{"formula": "Pnma Pd3B(001) on F-43m BeTe(110)", "xc": "r²SCAN+rVV10", "remark": "this method failed a lab check: work of separation", "ideal work of separation (W_sep) [J/m^2]": 1.46}
{"formula": "Ba2CdPSb", "sg": "P21/m, monoclinic", "xc": "r²SCAN+rVV10", "conduction-band effective mass [mₑ]": 0.62}